Computed values

## InAgBa2 (P4/mmm)
r2SCAN results
field gradient Vzz (Ba): -4.78 ×10²¹ V/m²
field gradient's asymmetry (Ba): 0.19
quadrupole coupling size (Ba): 27.3 MHz
highest NQR line (Ba): 13.7 MHz
field gradient Vzz (Ag): 1.78 ×10²¹ V/m²
field gradient's asymmetry (Ag): 0.00

## HfZr2NiAu2Al3 (Amm2)
r2SCAN results
field gradient Vzz (Hf): -13.7 ×10²¹ V/m²
field gradient's asymmetry (Hf): 0.82
quadrupole coupling size (Hf): 1113 MHz
highest NQR line (Hf): 222 MHz
field gradient Vzz (Zr): 6.20 ×10²¹ V/m²
field gradient's asymmetry (Zr): 0.99

## Zn4AgLa2Si3 (P-4m2)
r2SCAN results
field gradient Vzz (La): -6.09 ×10²¹ V/m²
field gradient's asymmetry (La): 0.72
quadrupole coupling size (La): 30.3 MHz
highest NQR line (La): 6.14 MHz
field gradient Vzz (Ag): -7.88 ×10²¹ V/m²
field gradient's asymmetry (Ag): 0.00

## In2Zn9Y3 (Immm)
r2SCAN results
field gradient Vzz (In): -7.36 ×10²¹ V/m²
field gradient's asymmetry (In): 0.69
quadrupole coupling size (In): 137 MHz
highest NQR line (In): 22.0 MHz

## NbCrAlO6 (P42nm)
r²SCAN+U results
field gradient Vzz (Al): 0.39 ×10²¹ V/m²
field gradient's asymmetry (Al): 0.41
quadrupole coupling size (Al): 1.37 MHz
highest NQR line (Al): 0.398 MHz
field gradient Vzz (Cr): -8.53 ×10²¹ V/m²
field gradient's asymmetry (Cr): 0.27

## ZnCs6S4 (P63mc)
r²SCAN+rVV10 results
field gradient Vzz (Zn): 0.195 ×10²¹ V/m²
field gradient's asymmetry (Zn): 0.00
quadrupole coupling size (Zn): 0.575 MHz
highest NQR line (Zn): 0.173 MHz

## Pt2TiMgSr (I-4m2)
r2SCAN results
field gradient Vzz (Sr): 3.58 ×10²¹ V/m²
field gradient's asymmetry (Sr): 0.00
quadrupole coupling size (Sr): 26.4 MHz
highest NQR line (Sr): 4.41 MHz
field gradient Vzz (Mg): 1.17 ×10²¹ V/m²
field gradient's asymmetry (Mg): 0.00

## Au6TiSc5 (Immm)
r2SCAN results
field gradient Vzz (Ti): 0.26 ×10²¹ V/m²
field gradient's asymmetry (Ti): 0.45
quadrupole coupling size (Ti): 1.58 MHz
highest NQR line (Ti): 0.332 MHz

## C16H24Br2N4O2S2 (P-1)
r²SCAN+rVV10 results
field gradient Vzz (O): -12.5 ×10²¹ V/m²
field gradient's asymmetry (O): 0.90
quadrupole coupling size (O): 7.77 MHz
highest NQR line (O): 2.09 MHz
field gradient Vzz (S): 18.6 ×10²¹ V/m²
field gradient's asymmetry (S): 0.73

## PdCu2SiS4 (I-42m)
r2SCAN results
field gradient Vzz (Cu): -0.59 ×10²¹ V/m²
field gradient's asymmetry (Cu): 0.00
quadrupole coupling size (Cu): 3.12 MHz
highest NQR line (Cu): 1.56 MHz
field gradient Vzz (Si): -0.17 ×10²¹ V/m²
field gradient's asymmetry (Si): 0.00

## ZnIrBa2 (R3m)
r²SCAN+rVV10 results
field gradient Vzz (Zn): 9.51 ×10²¹ V/m²
field gradient's asymmetry (Zn): 0.00
quadrupole coupling size (Zn): 28.1 MHz
highest NQR line (Zn): 8.42 MHz

## yttrium dodecaboride (YB12) (Fm-3m)
r2SCAN results
field gradient Vzz (Y): 0.00 ×10²¹ V/m²
field gradient Vzz (B): 1.13 ×10²¹ V/m²
field gradient's asymmetry (B): 0.91
quadrupole coupling size (B): 1.11 MHz
highest NQR line (B): 0.625 MHz

## Ni12Mn3Mo (P4/mmm)
r2SCAN results
field gradient Vzz (Mo): 2.23 ×10²¹ V/m²
field gradient's asymmetry (Mo): 0.00
quadrupole coupling size (Mo): 1.19 MHz
highest NQR line (Mo): 0.356 MHz

## eskolaite (chromium(III) oxide)
r²SCAN+U results
field gradient Vzz (Cr): -0.007 ×10²¹ V/m²
field gradient's asymmetry (Cr): 0.00
quadrupole coupling size (Cr): 0.027 MHz
highest NQR line (Cr): 0.013 MHz
field gradient Vzz (O): -4.00 ×10²¹ V/m²
field gradient's asymmetry (O): 0.36

## Cu12Hf (I4/mmm)
r2SCAN results
field gradient Vzz (Hf): 0.13 ×10²¹ V/m²
field gradient's asymmetry (Hf): 0.00
quadrupole coupling size (Hf): 10.5 MHz
highest NQR line (Hf): 2.25 MHz

## C12H15NO4S (P-1)
r²SCAN+rVV10 results
field gradient Vzz (N): -9.23 ×10²¹ V/m²
field gradient's asymmetry (N): 0.40
quadrupole coupling size (N): 4.56 MHz
highest NQR line (N): 3.88 MHz
field gradient Vzz (S): 5.44 ×10²¹ V/m²
field gradient's asymmetry (S): 0.19